Computed values

V$_2$MoZn (Cmmm, no. 65) was studied in DFT-r2SCAN, where its energy above hull equals 76 meV/atom, its cohesive energy equals 4.16 eV/atom, its states at Fermi level equals 0.83 per eV per atom, its unenhanced Sommerfeld coefficient equals 7.84 mJ/(mol K²) and its density equals 7.64 g/cm³.